Li3(CO3)F (P63mc)
functional: DFT-r2SCAN
unit-cell volume (16 atoms): 151.4 Å³

1T-HfSe2 (P-3m1)
functional: rev-vdW-DF2
unit-cell volume: 75.77 Å³
number of formula units Z: 1

monoclinic Pb4Cd2S3Se3 (C2/m)
functional: DFT-r2SCAN
unit-cell volume: 621.6 Å³
number of formula units Z: 2

CaBi2S4 (C2/m)
functional: DFT (LDA)
unit-cell volume: 374.7 Å³
number of atoms in the cell: 14